First-principles data

compound & symmetry & system & functional & Voigt-Reuss-Hill Poisson ratio ν_VRH & polycrystalline longitudinal sound velocity [km/s] & transverse elastic wave velocity in the polycrystal [km/s] & Debye temperature ΘD from the average sound velocity [K] \\
\hline
antiperovskite Ti3TlC & - & - & vdW-DF-cx & 0.260 & 5.894 & 3.357 & 449.1 \\
Sr2FeH6 & Fm-3m, No. 225 & - & DFT (PBEsol) & 0.235 & 5.052 & 2.974 & 441.1 \\
HfZrCo4 & F-43m, No. 216 & - & DFT (PBEsol) & 0.291 & 5.723 & 3.106 & 438.5 \\
V6SnSb & Pm-3, No. 200 & - & DFT (PBEsol) & 0.336 & 5.948 & 2.956 & 404.3 \\
Y2PdSi & Amm2, No. 38 & - & DFT (PBEsol) & 0.314 & 4.821 & 2.510 & 299.4 \\
ScP & Fm-3m, No. 225 & same cell size and shape as GaP & GAM & 0.258 & 7.659 & 4.373 & 561.9 \\